Simulation summary

According to r2SCAN, TlLa$_{2}$VMo$_{2}$O$_{12}$ [#15] has a magnetic moment per formula unit of 0.00 μB.

At the r2SCAN+rVV10 level, NaPbLaF$_{6}$ [#143] shows a magnetic moment of 0.00 μB/formula unit.

According to r2SCAN+rVV10, tetragonal lanthanum fluoroselenide has a magnetic moment per formula unit of 0.00 μB.

According to r2SCAN, Sc$_{2}$RuIn [#225] has a magnetic moment of 0.00 μB per formula unit.

According to r2SCAN, B2 TiCu [Pm-3m] has a net moment per formula unit of 1.00 μB.

At the LDA level, KTlRuF$_{6}$ [#216] (remark: another spin order may be lower) shows a total spin moment of 2.00 μB/formula unit.

At the r2SCAN level, ZnAl$_{3}$GeN$_{5}$ [#4] shows a total spin moment per formula unit of 0.00 μB.

At the B3LYP level, C14 Laves phase TiCr$_{2}$ shows a total spin moment per formula unit of 0.10 μB.

At the HISS level, AlCo$_{2}$Ni [#123] (remark: doubtful: it relaxed to a cell whose proportions differ from the given one's by over 8%; other calculations of this phase find no net moment) shows a net moment per formula unit of 2.99 μB.

At the r2SCAN level, Sc$_{3}$NiAl$_{3}$Si$_{2}$ [#189] shows a net moment of 0.00 μB/formula unit.

According to r2SCAN, dititanium nitride [#186] has a magnetic moment of 0.71 μB per formula unit.

At the r2SCAN level, Sr7Pd5Pt12 [P-43m] shows a magnetic moment of 0.00 μB per formula unit.